r2SCAN with spin-orbit coupling gives HfMoAl$_6$ (P4/mmm) a signed inversion gap at the r2SCAN level (positive if normal, negative if inverted) of -2.41 eV.